Calculated properties

BaGa2As2 [P2/m], temperature: 600, doping: 19
functional: scattering in proportion to the density of states in r2SCAN with spin-orbit coupling
n-type Seebeck coefficient S (10¹⁹ cm⁻³, 600 K, DOS-proportional scattering): -129 μV/K
Seebeck coefficient α at nh = 10¹⁹ cm⁻³ and T = 600 K with relaxation time τ ∝ 1/DOS: 150 μV/K